With HSE06, we obtain for a (010)-oriented surface of monoclinic YSbS$_{3}$ (space group P2$_{1}$/m) (6.1-Å-thick slab) a surface energy of 0.5 J/m2.
With r2SCAN with HSE06 band edges, we obtain for Mg vacancy in Ba3MgSb2O9 (space group P63/mmc) (in the growth that favours it most) a formation energy with Fermi level at valence band top (charge +4) of 2.64 eV, a formation energy with Fermi level at valence band top (charge +2) of 2.85 eV, a formation energy with Fermi level at valence band top (charge -1) of 5.07 eV and a formation energy with Fermi level at valence band top (charge -2) of 6.19 eV.